DFT results

compound & symmetry & functional & result \\
\hline
monoclinic SnGeSiO6 & No. 3 & rigid-ion Morse (force field) & volume of the unit cell (9 atoms) 161.9 Å³ \\
cubic CaMgSi & No. 216 & DFT-LDA & unit cell volume 293.5 Å³; number of formula units Z 4 \\